Computed values

Ba3Fe2PtO9 (#186) by r²SCAN+U -> energy above the hull (EAH) 0.0 meV per atom, crystal density 7.23 g/cm3, spin-orbit-corrected formation energy per atom -2.087 eV atom⁻¹
YPd5Ge2 (#71) by r2SCAN -> cell volume per atom 17 Å3/atom
SrGeF6 (Fm-3m), (110) surface, 8.9 Å film by PBEsol -> surface EA 3.2 eV
Ba3GdLuS6 (#167) by r²SCAN+rVV10 -> n(Lu 4f) per atom summed over filled states 14, centroid of the occupied Lu 4f PDOS (E_VBM = 0) -3.25 eV, n(S 3p) per atom summed over filled states 5.1, centroid of the occupied S 3p PDOS (E_VBM = 0) -1.46 eV
TaFe (#166) by r2SCAN -> average Bader charge of Ta 0.52 e, average Bader charge of Fe -0.52 e
NiVF6 (R-3) by HSE06 with independent particles, at long wavelengths -> static birefringence Δn (HSE06, IPA) 0.033, long-wavelength refractive index (HSE06-IPA) 1.64
KZn4Sb3O12 (#146) by r2SCAN -> crystal density 5.67 g/cm3, energy relative to competing phases -17 meV per atom, cohesion energy 4.07 eV atom⁻¹
RaNi3V2O8(OH)2 (#166) by HSE06 -> maximum absolute local magnetic moment on Ni (atomic-sphere integration) 1.69 Bohr magnetons